Q: What does PET-OMat-S (machine-learned potential) give for PtCuAl2 (space group Cmme, No. 67)?
A: The unit-cell volume (Z = 4) is 224.8 Å³.

Q: What does LAK give for NiFe2 (space group Fm-3m)?
A: The cell volume (12 atoms) is 174.4 Å³.

Q: What does r2SCAN give for ZrMo2O6 (space group P21/c, No. 14)?
A: The volume of the unit cell is 208.6 Å³ and the number of formula units Z is 2.

Q: What does r2SCAN give for Pa4PuO10 (space group R-3m, No. 166)?
A: The cell volume V (hexagonal axes) is 612.9 Å³ and the number of atoms in the cell is 45.

Q: What does PBEsol give for CsRbSn2O3 (space group R-3m, No. 166)?
A: The unit cell volume (hexagonal axes) is 513.5 Å³ and the number of formula units Z is 3.

Task: estimate the r2SCAN result for ZrTaGaC (space group P-3m1, No. 164).
Answer: unit cell volume (Z = 2) 124.0 Å³ and volume per atom 15.50 Å³

Task: estimate the r2SCAN result for κ-Hf9Os4B.
Answer: unit cell volume (28 atoms) 515.5 Å³

Task: estimate the vdW-DF3-opt2 result for NaV2O4 (space group C2/c).
Answer: cell volume V (28 atoms) 315.0 Å³ and volume per atom 11.25 Å³

Task: estimate the r2SCAN result for LiCrTe2 (space group P-3m1, No. 164).
Answer: conventional cell volume 94.16 Å³, number of formula units Z 1 and volume per atom 23.54 Å³

Task: estimate the LDA result for B2 NiGa (space group Pm-3m).
Answer: volume of the unit cell 23.17 Å³ and number of formula units Z 1

Task: estimate the rVV10 result for K2AgVS4 (space group Fddd, No. 70).
Answer: unit cell volume 1642 Å³ and number of atoms in the cell 64

Task: estimate the PBEsol result for Ba2InO3Br (space group P4/nmm, No. 129).
Answer: unit-cell volume 275.1 Å³ and number of formula units Z 2

Q: What does r2SCAN give for ScCoNi (space group P3m1)?
A: The unit-cell volume is 163.0 Å³ and the number of atoms in the cell is 12.

Task: estimate the PET-OMat-S (machine-learned potential) result for TaNbGaB (space group Cm, No. 8).
Answer: unit cell volume (16 atoms) 245.1 Å³

Task: estimate the r2SCAN result for Pd2AuZn3 (space group P4/mmm, No. 123).
Answer: volume of the unit cell (Z = 1) 87.10 Å³ and volume per atom 14.52 Å³

Task: estimate the SCAN result for ZrRuNiSi2 (space group I-4m2).
Answer: unit-cell volume 142.9 Å³ and number of formula units Z 2